Crystal	Symmetry	Case	Functional	Remark	Result	experiment
Ge2Sb2Te5(0001) grown on HfS3(001)	-	-	r2SCAN+rVV10 with HSE06 band edges	-	VBM of Ge2Sb2Te5 relative to HfS3 1.69 eV; CBM of Ge2Sb2Te5 relative to HfS3 0.0857 eV	-
tetragonal RhIn2(101) slab	I4/mcm, tetragonal	10.7-Å-thick slab	v2-sregTM	-	electron work function 4.41 eV	-
hexagonal Na3LaMn3O3(AsO4)3	P6_3/m, hexagonal	-	r2SCAN+U	-	heat of formation -2.12 eV/atom	-
trigonal K2Rb2SeSO6	P3m1, trigonal	-	r2SCAN+D3(BJ)	-	conduction-band effective mass 2.19 m_0	-
Mo2CrFe3	R-3m	-	r²SCAN	-	modulus of elasticity in shear 88.6 GPa; Young's modulus 226 GPa; Poisson coefficient 0.28; mass density 8.85 g/cm3; modulus of hydrostatic compression 169 GPa; universal anisotropy index A^U 0.49	-
SrPdCuAsSb	P4/nmm	(100) surface, 6.8 Å film	r²SCAN	-	γ_surf 0.73 J m⁻²	-
monoclinic YSc3O6	P2_1/m, monoclinic	electrons in the conduction band	HSE06 with spin–orbit coupling	-	Seebeck coefficient at 300 K and a carrier concentration of 1e+18 cm⁻³ -492 uV/K; Seebeck coefficient at 300 K and a carrier concentration of 1e+19 cm⁻³ -296 uV/K; Seebeck coefficient at 300 K and a carrier concentration of 1e+20 cm⁻³ -122 uV/K	-
trigonal HfZr2S6	P-3m1, trigonal	-	MACE-MPA-0 (machine-learned potential)	-	bulk modulus 84 GPa	-
Zr6CrRu5	Immm	-	r²SCAN	-	heat of formation -0.56 eV/atom	-
As42Se58 glass	-	-	r2SCAN with HSE06's shift	a learned potential made the glass	index of refraction (n) for 1550 nm light 2.842	-
monoclinic Hg2As3Br	C2/c, monoclinic	-	HSE06 with spin–orbit coupling	-	intrinsic electrical conductivity divided by the relaxation time at 900 K 0.0013 ×10¹⁸ per Ω m s	-
ZnSbI	Cmcm	sheet, 2 layers	r2SCAN+D3(BJ)	-	cleaving energy 0.21 J m⁻²	-
trigonal Sr5Bi2Te2S6	P-3m1, trigonal	-	r2SCAN+rVV10	-	Bi 6s electron count per atom (filled states) 2.0; occupied Bi 6s band centre relative to the VBM -10.38 eV; Bi 6p electron count per atom (filled states) 2.5; Te 5s electron count per atom (filled states) 1.9; occupied Te 5s band centre relative to the VBM -10.39 eV; Te 5p electron count per atom (filled states) 4.3	-
Fe3(AsO4)2(O2)4	P1	-	r2SCAN+U	-	net magnetization 0.19 μB per atom	-
orthorhombic N (nitrogen)	Immm, orthorhombic	-	LAK	-	threshold energy for strong absorption (10 per micrometer) 8.764 eV; reflectance at 589 nm 2.579 %; optical constant n at 589 nm 1.383; extinction coefficient at 589 nm 0.000; optical constant n at 193 nm 1.505; extinction coefficient at 193 nm 0.000	N2 (solid): refractive index 1.22 (4 K)
BaCuSF	P4/nmm	Pm on Cu's site, in the growth that favours it most	r2SCAN with HSE06 band edges	further charges may be stable	formation energy at the VBM for charge state -4 16.38 eV	-
tetragonal FeCo4	I4/mmm, tetragonal	-	r²SCAN	-	reflectance at 450 nm 53 %; reflectance at 550 nm 50 %; reflectance at 633 nm 48 %; reflectance at 650 nm 49 %	-
substitutional B on the Si site at the Ti(0001)/4H-SiC(0001) interface	-	impurity sheet density 0.76×10¹⁴ cm⁻²	r²SCAN	the reference site may not be converged; an idealized interface; this method failed its lab check on Si and Ge	energy change on moving the dopant from bulk 4H-SiC to the interface -1.15 eV	-
monoclinic Na4SrGe2Se6	C2, monoclinic	-	r2SCAN+rVV10	-	principal EFG component V_zz at the Sr site -1.69 ×10²¹ V/m²; asymmetry parameter η of the Sr EFG tensor 0.04; magnitude of the Sr quadrupole coupling constant 12.4 MHz; maximum strontium nuclear quadrupole resonance (NQR) frequency 2.07 MHz; principal EFG component V_zz at the Ge site -5.37 ×10²¹ V/m²; asymmetry parameter η of the Ge EFG tensor 0.12	-
tetragonal LaCuGeF	P4/nmm, tetragonal	-	r²SCAN	-	real part of the relative permittivity at 633 nm 14; imaginary part of the relative permittivity at 633 nm 8.5	-
triclinic Li4Ni3Mn3O12	P-1, triclinic	-	r2SCAN+U	the magnetic order is undecided	maximum local moment m_max 2.65 μ_B; saturation magnetization 0.51 T; E(lowest non-FM order) − E(FM) -4.8 meV per magnetic atom	-
monoclinic Tl7Te5	C2/m, monoclinic	-	r²SCAN	-	bulk modulus 16 GPa	-
rhombohedral ZnSn4Sb5	R3m, rhombohedral	-	r2SCAN+rVV10	-	dip position in the reflection spectrum 610 nm; reflectivity at the dip wavelength 35 %	-
trigonal Y2Bi4S9	P-3c1, trigonal	-	r2SCAN+rVV10	-	root-mean-square displacement of Y along one axis at 0 K 0.042 Å; root-mean-square displacement of Bi along one axis at 0 K 0.037 Å; root-mean-square displacement of S along one axis at 0 K 0.057 Å	-